First-principles data

ordered Cd0.75Zn0.25S0.25Te0.75 in R3m (under biaxial strain of +3% in the (11-20) plane) was studied in HSE, where its lowest optical phonon frequency at Γ (imaginary shown as negative) equals 28.11 cm^-1.
W3ReO12 in I4mm was studied in WC, where its formation energy per atom equals -2.07 eV per atom.